HSE06 hybrid DFT gives a $\mathrm{Al_{Si}}$-$\mathrm{B_{Si}}$ pair in Si$_{2}$N$_{2}$O [Cmc2$_{1}$, No. 36] an E$_{bind}$ (E$_{F}$ at the VBM, > 0 is attractive) of 0.33 eV, an E$_{bind}$ (E$_{F}$ at midgap, > 0 is attractive) of -0.64 eV, an E$_{bind}$ (E$_{F}$ at the CBM, > 0 is attractive) of -0.64 eV and an E$_{bind}$ (neutral defects, > 0 is attractive) of 0.59 eV.

HSE06+D3(BJ) gives Zr4N4AtI3 [Pmm2] (remark: doubtful: it includes the strain energy of another functional's geometry) a ΔE relative to the Fmm2 configuration of 0.360 meV per atom.

HSE06 hybrid DFT predicts that the $\mathrm{I_{O}}$ defect in amorphous Zr$_{33.33}$O$_{66.67}$ (averaged over sites) (remark: this method missed its lab check; a learned potential made the glass; only 3 of 6 sites gave a value) has a vertical charge transition level above the VBM, charge 0 to +1 of 3.60 eV and an E$_{CBM}$ − ε$_{vert}$(0→+1) of 1.68 eV.

r2SCAN meta-GGA predicts that amorphous 55.1ZrO$_{2}$-14.4La$_{2}$O$_{3}$-25.1HfO$_{2}$-5.4Al$_{2}$O$_{3}$ (mol%) (remark: a learned potential made the glass) has a low-frequency dielectric constant of 22.026.

r²SCAN with HSE06 band edges gives the $\mathrm{Si_{Sb}}$ defect in BaSb$_{2}$O$_{6}$ [P-31m, No. 162] (growth conditions giving the lowest defect formation energy) (remark: further charges may be stable) a formation energy with the Fermi level at midgap of 2.31 eV.

r²SCAN+rVV10 gives LiEuBr$_{4}$ [I4$_{1}$/a, No. 88] an average volume per atom of 27.8 Å³/atom.

N12 predicts that CdZn$_{2}$BiSb [P-3m1, No. 164] (-1% (0001) biaxial strain) has an average volume per atom of 24.4 Å³/atom.

HSE06 hybrid DFT gives a (112)-oriented LuTaO$_{4}$ surface [I4$_{1}$/a, No. 88] (top layer O, then 2 O, O and Lu$_{2}$Ta$_{2}$, from the bulk band edges) an E$_{vac}$ − E$_{VBM}$ of 8.02 eV.

r²SCAN shifted to the HSE06 gap gives CaBeTeO$_{5}$ [C2/c, No. 15] a direct absorption edge (α = 1 μm⁻¹) of 5.11 eV, a calculated blueshift of the absorption onset from the bandgap of 0.53 eV, a direct absorption edge (α = 10 μm⁻¹) of 5.57 eV, a direct contribution to the absorption coefficient at 589 nm of 0.00 per μm and a limiting efficiency of a 0.5-micrometre-thick solar cell based on the direct absorption spectrum of 0.0 %.

EAM (force field) gives D0a TaNi$_{3}$ (-1.5% biaxial strain parallel to (001), zero out-of-plane strain) an E$_{strain}$ of 8.420 meV per atom and a direction-averaged in-plane stress σ$_{ip}$ (positive for tension) of -7.750 GPa.

r²SCAN with HSE06 band edges predicts that the $\mathrm{V_{Y}}$ defect in Y$_{6}$WO$_{12}$ [R-3, No. 148] has a PL band width W(300 K) for electron capture by the -2 state of 0.67 eV.

r²SCAN+U predicts that Mg$_{8}$V$_{5}$O$_{16}$ [P1, No. 1] has a shear modulus of 86.6 GPa, a Young's modulus E of 221 GPa, a Poisson coefficient of 0.28, a mass density of 3.98 g/cm³, a bulk modulus of 166 GPa and a universal anisotropic index of 0.27.

r2SCAN meta-GGA gives Ta$_{8}$WMo$_{2}$ [C2/m, No. 12] a DOS at the Fermi level (SOC included) of 0.85 per eV per atom.

r²SCAN+U predicts that RaCr(AsO$_{4}$)$_{2}$ [C2/m, No. 12] has an electron effective mass m$_{e}$* along the a direction of 1.7 m_0 and a b-axis electron effective mass of 4.1 m_0.

r2SCAN meta-GGA predicts that AcTaON$_{2}$ [P1, No. 1] has a Bader volume averaged over Ac sites of 20.6 Å3, a Bader volume averaged over Ta sites of 9.6 Å3, a Bader volume averaged over O sites of 12.5 Å3 and a Bader volume averaged over N sites of 13.5 Å3.

DD-RSH-CAM gives Ga on S's site in AuGaS2 [Cc] (site 4a at 0.17 0.38 0.18) (remark: further charges may be stable) a (2+/+) double donor level above the valence band of 0.21 eV, a (2+/+) double donor level below the conduction band of 2.39 eV, a (+/0) donor level above the valence band of 1.07 eV, a donor ionization energy (+/0) of 1.54 eV, an acceptor ionization energy (0/-) of 1.22 eV and a (0/-) acceptor level below the conduction band of 1.38 eV.